First-principles data

According to RPA@r²SCAN, cubic hydrogen chloride (Pm3̄m, no. 221) (at 1.5 gigapascals) has a relative enthalpy ΔH vs. the Pnma polymorph of 1877 meV per atom.